| Crystal | Symmetry | Method | Calculated optical absorption edge minus bandgap [eV] | Optical birefringence at 589 nm | Index of refraction n for 589 nm light |
|---|---|---|---|---|---|
| Ge₄S₅ | No. 63 | an independent-particle absorption spectrum (r²SCAN+D4, shifted to HSE06's gap) | 0.03 | 0.887 | 2.91 |